DFT results

Cd4STe3 (space group I-42m) by PBEsol+D3 => unit-cell volume 493.4 Å³, number of formula units Z 2, volume per atom 30.84 Å³
Ga7N4P3 (space group R3m) by GGA-PBEsol => unit-cell volume (hexagonal axes, Z = 3) 622.4 Å³, volume per atom 14.82 Å³
Fe2As (space group P4/nmm) by RPBE => unit-cell volume (6 atoms) 82.50 Å³
Mo4AuGeC2 (space group P-6m2) by HSE => unit-cell volume 107.2 Å³, number of atoms in the cell 8
Sr2LaNbO6 (strontium lanthanum niobium oxide) (space group C2/m) by GGA-PBEsol => unit-cell volume 298.3 Å³, number of atoms in the cell 20
AuCuSn2 intermetallic (space group R3) by r²SCAN => unit-cell volume (hexagonal axes, 36 atoms) 751.2 Å³
Bi2InS4F (space group C2/m) by r²SCAN => unit-cell volume 374.4 Å³, number of formula units Z 2
Rb3Sr2SbO6 (space group C2/m) by r²SCAN => unit-cell volume 424.1 Å³, number of formula units Z 2
TiNb5W2C4 (titanium niobium tungsten carbide) (space group Pm) by PET-MAD-S 1.6 (machine-learned potential) => unit-cell volume 161.7 Å³, number of atoms in the cell 12
SrLaCuIn intermetallic (space group F-43m) by r²SCAN => unit-cell volume (Z = 4) 464.9 Å³
TaMoRuCo4Rh (space group Amm2) by HSE => unit-cell volume 195.3 Å³, number of formula units Z 2, volume per atom 12.21 Å³
Bi7Cu8Au(P2Se6)8 (space group C2) by HSE06+D3 => unit-cell volume (160 atoms) 3712 Å³